Computed values

Br2 Pd1 S6 (P-1) / r²SCAN+rVV10 / average partial charge on palladium by Bader partitioning: 0.46 e / average partial charge on sulfur by Bader partitioning: 0.05 e / average partial charge on bromine by Bader partitioning: -0.39 e
In2 La6 O1 (Fm-3m) / r²SCAN / average partial charge on lanthanum by Bader partitioning: 0.89 e / average partial charge on indium by Bader partitioning: -1.82 e / average partial charge on oxygen by Bader partitioning: -1.47 e
Ba2 Nb1 O6 Pr1 (R-3) / r²SCAN / average partial charge on barium by Bader partitioning: 1.58 e / average partial charge on praseodymium by Bader partitioning: 2.17 e / average partial charge on niobium by Bader partitioning: 2.87 e / average partial charge on oxygen by Bader partitioning: -1.37 e
F9 Ga2 In1 (P321) / r²SCAN / average partial charge on indium by Bader partitioning: 2.26 e / average partial charge on gallium by Bader partitioning: 2.24 e / average partial charge on fluorine by Bader partitioning: -0.75 e
TiCu3 (Pmmn) / r²SCAN / average partial charge on titanium by Bader partitioning: 1.43 e / average partial charge on copper by Bader partitioning: -0.48 e
Al2 Sb2 Sr1 (R-3m) / r²SCAN+rVV10 / average partial charge on strontium by Bader partitioning: 1.40 e / average partial charge on antimony by Bader partitioning: -1.91 e
La4 Rh1 Sn2 (P2_1/m) / r²SCAN / average partial charge on lanthanum by Bader partitioning: 1.21 e / average partial charge on rhodium by Bader partitioning: -1.45 e / average partial charge on tin by Bader partitioning: -1.70 e
Cl6 Cs2 Mn1 Rb1 (I4/mmm) / r²SCAN+U+rVV10 / average partial charge on cesium by Bader partitioning: 0.89 e / average partial charge on rubidium by Bader partitioning: 0.84 e / average partial charge on manganese by Bader partitioning: 1.63 e / average partial charge on chlorine by Bader partitioning: -0.71 e
C1 Se3 Ta3 (R-3) / r²SCAN+rVV10 / average partial charge on tantalum by Bader partitioning: 1.47 e / average partial charge on carbon by Bader partitioning: -2.10 e / average partial charge on selenium by Bader partitioning: -0.77 e
Co1 Ni3 S2 Se2 (Cmm2) / r²SCAN / average partial charge on nickel by Bader partitioning: 0.45 e / average partial charge on cobalt by Bader partitioning: 0.57 e / average partial charge on selenium by Bader partitioning: -0.38 e / average partial charge on sulfur by Bader partitioning: -0.59 e
As2 Pd1 Ti2 (P6_3/mmc) / r²SCAN / average partial charge on titanium by Bader partitioning: 1.44 e / average partial charge on palladium by Bader partitioning: -0.72 e / average partial charge on arsenic by Bader partitioning: -1.08 e
Ga1 Sm1 Zn1 (P6_3/mmc) / r²SCAN / average partial charge on samarium by Bader partitioning: 1.45 e / average partial charge on zinc by Bader partitioning: -0.49 e / average partial charge on gallium by Bader partitioning: -0.97 e
Ca1 La1 Pt2 (Amm2) / r²SCAN / average partial charge on calcium by Bader partitioning: 1.38 e / average partial charge on lanthanum by Bader partitioning: 1.53 e / average partial charge on platinum by Bader partitioning: -1.46 e
Al1 Cu2 F6 (Pnnm) / r²SCAN+U / average partial charge on copper by Bader partitioning: 1.16 e / average partial charge on aluminum by Bader partitioning: 2.64 e / average partial charge on fluorine by Bader partitioning: -0.83 e
Y4Rh7Bi6 (Im-3m) / r²SCAN / average partial charge on yttrium by Bader partitioning: 1.72 e / average partial charge on rhodium by Bader partitioning: -0.77 e / average partial charge on bismuth by Bader partitioning: -0.25 e
Ge2 Mn1 Rh4 (R-3m) / r²SCAN / average partial charge on manganese by Bader partitioning: 0.90 e / average partial charge on rhodium by Bader partitioning: -0.44 e / average partial charge on germanium by Bader partitioning: 0.42 e
Ag2 Ba1 Ge1 S2 Se2 (C2) / r²SCAN+rVV10 / average partial charge on silver by Bader partitioning: 0.34 e / average partial charge on barium by Bader partitioning: 1.51 e / average partial charge on germanium by Bader partitioning: 1.24 e / average partial charge on selenium by Bader partitioning: -0.79 e / average partial charge on sulfur by Bader partitioning: -0.92 e
C28H26N2O4Ti (C2) / r²SCAN+rVV10 / average partial charge on nitrogen by Bader partitioning: -1.55 e / average partial charge on hydrogen by Bader partitioning: 0.07 e / average partial charge on titanium by Bader partitioning: 1.95 e / average partial charge on carbon by Bader partitioning: 0.15 e / average partial charge on oxygen by Bader partitioning: -1.20 e
barium disilicide (P6/mmm) / r²SCAN / average partial charge on barium by Bader partitioning: 1.13 e / average partial charge on silicon by Bader partitioning: -0.57 e
Li3 Np1 Se6 V2 (P-1) / r²SCAN / average partial charge on lithium by Bader partitioning: 0.90 e / average partial charge on neptunium by Bader partitioning: 1.84 e / average partial charge on vanadium by Bader partitioning: 1.35 e / average partial charge on selenium by Bader partitioning: -1.21 e
Sc11Ni4In9 (Cmmm) / r²SCAN / average partial charge on scandium by Bader partitioning: 1.42 e / average partial charge on nickel by Bader partitioning: -1.47 e / average partial charge on indium by Bader partitioning: -1.08 e
Ga1 O11 V3 Zn2 (P-1) / r²SCAN / average partial charge on zinc by Bader partitioning: 1.44 e / average partial charge on gallium by Bader partitioning: 2.06 e / average partial charge on vanadium by Bader partitioning: 2.30 e / average partial charge on oxygen by Bader partitioning: -1.08 e
Gd1 Na1 O12 P4 (P2_1/c) / r²SCAN / average partial charge on sodium by Bader partitioning: 0.91 e / average partial charge on gadolinium by Bader partitioning: 2.36 e / average partial charge on phosphorus by Bader partitioning: 3.88 e / average partial charge on oxygen by Bader partitioning: -1.57 e
tellurium disulfide (P-3m1) / r²SCAN+rVV10 / average partial charge on tellurium by Bader partitioning: 1.23 e / average partial charge on sulfur by Bader partitioning: -0.61 e
Ga1 Nb2 Pd9 (P4/mmm) / r²SCAN / average partial charge on niobium by Bader partitioning: 1.50 e / average partial charge on palladium by Bader partitioning: -0.40 e / average partial charge on gallium by Bader partitioning: 0.59 e
hexagonal strontium cobaltite / r²SCAN+U / average partial charge on strontium by Bader partitioning: 1.68 e / average partial charge on cobalt by Bader partitioning: 1.59 e / average partial charge on oxygen by Bader partitioning: -1.09 e
Al2 Cu1 Fe1 (P4/mmm) / r²SCAN / average partial charge on iron by Bader partitioning: -2.14 e / average partial charge on copper by Bader partitioning: -1.26 e / average partial charge on aluminum by Bader partitioning: 1.70 e
Rh1 Ta1 V1 (P4mm) / r²SCAN / average partial charge on tantalum by Bader partitioning: 0.74 e / average partial charge on vanadium by Bader partitioning: 0.43 e / average partial charge on rhodium by Bader partitioning: -1.16 e
Au2 Ni1 Zn1 (Fm-3m) / r²SCAN / average partial charge on nickel by Bader partitioning: 0.29 e / average partial charge on gold by Bader partitioning: -0.48 e / average partial charge on zinc by Bader partitioning: 0.68 e
B2 Cr1 V2 (P4/mbm) / r²SCAN / average partial charge on vanadium by Bader partitioning: 1.11 e / average partial charge on chromium by Bader partitioning: 0.28 e / average partial charge on boron by Bader partitioning: -1.25 e
Al3 Ga1 Sb4 (P-43m) / r²SCAN+rVV10 / average partial charge on gallium by Bader partitioning: 0.40 e / average partial charge on aluminum by Bader partitioning: 1.81 e / average partial charge on antimony by Bader partitioning: -1.46 e
C10H20Cl3NbO2 (P-1) / r²SCAN+rVV10 / average partial charge on niobium by Bader partitioning: 2.22 e / average partial charge on hydrogen by Bader partitioning: 0.05 e / average partial charge on carbon by Bader partitioning: 0.11 e / average partial charge on oxygen by Bader partitioning: -1.14 e / average partial charge on chlorine by Bader partitioning: -0.64 e